DFT results

cubic ScCu4In (space group F-43m, No. 216) was studied in r2SCAN, where its modulus of rigidity equals 67.7 GPa, its tensile modulus equals 173 GPa, its Poisson's ratio ν equals 0.27, its density equals 7.97 g cm⁻³, its inverse volume compressibility equals 128 GPa and its Ranganathan–Ostoja-Starzewski anisotropy index equals 0.10.

rhombohedral InSiSe3 (space group R-3, No. 148) was studied in r2SCAN+rVV10, where its modulus of rigidity equals 19 GPa and its tensile modulus equals 47 GPa.

orthorhombic HfTi2Mn (space group Immm, No. 71) was studied in r2SCAN, where its modulus of rigidity equals 74 GPa and its tensile modulus equals 188 GPa.

hexagonal ErPdZn (space group P-62m, No. 189) was studied in r2SCAN, where its modulus of rigidity equals 25.8 GPa, its tensile modulus equals 71.3 GPa, its Poisson's ratio ν equals 0.38, its density equals 9.93 g cm⁻³, its inverse volume compressibility equals 101 GPa and its Ranganathan–Ostoja-Starzewski anisotropy index equals 0.36.

Within r2SCAN, hexagonal ScRuP (space group P-62m, No. 189) is found to have a modulus of rigidity of 109 GPa, a tensile modulus of 275 GPa, a Poisson's ratio ν of 0.25, a density of 6.58 g cm⁻³, an inverse volume compressibility of 186 GPa and a Ranganathan–Ostoja-Starzewski anisotropy index of 0.02.

Ni5GaAl4 (space group P4/mmm) was studied in r2SCAN, where its modulus of rigidity equals 77.6 GPa, its tensile modulus equals 203 GPa, its Poisson's ratio ν equals 0.31, its density equals 6.65 g cm⁻³, its inverse volume compressibility equals 178 GPa and its Ranganathan–Ostoja-Starzewski anisotropy index equals 2.1.

ZnSc8Hf6N15 (space group C2/m) was studied in r2SCAN, where its modulus of rigidity equals 172 GPa and its tensile modulus equals 415 GPa.

Within r2SCAN, Sb2O2(Se2O5)(SeO3)2 (space group Pc) is found to have a modulus of rigidity of 27.3 GPa, a tensile modulus of 68.6 GPa, a Poisson's ratio ν of 0.26, a density of 4.77 g cm⁻³, an inverse volume compressibility of 41.5 GPa and a Ranganathan–Ostoja-Starzewski anisotropy index of 3.9.

monoclinic calcium diantimonide (CaSb2) (space group C2/m, No. 12) was studied in r2SCAN+rVV10, where its modulus of rigidity equals 15 GPa and its tensile modulus equals 40 GPa.

Within r2SCAN+rVV10, trigonal iron thioindate (FeIn2S4) (space group P-3m1, No. 164) is found to have a modulus of rigidity of 17 GPa and a tensile modulus of 45 GPa.

Within r2SCAN, In(SeO3)F (space group P-1) is found to have a modulus of rigidity of 32.3 GPa, a tensile modulus of 79.1 GPa, a Poisson's ratio ν of 0.23, a density of 5.04 g cm⁻³, an inverse volume compressibility of 45.9 GPa and a Ranganathan–Ostoja-Starzewski anisotropy index of 2.0.

Within r2SCAN, tetragonal Zr2SiAsTe2 (space group P-4m2, No. 115) is found to have a modulus of rigidity of 27 GPa and a tensile modulus of 66 GPa.